We ran PBEsol on SnSb (No. 191) and found that its cell volume V is 54.79 Å³, its number of atoms in the cell is 2 and its volume per atom is 27.40 Å³.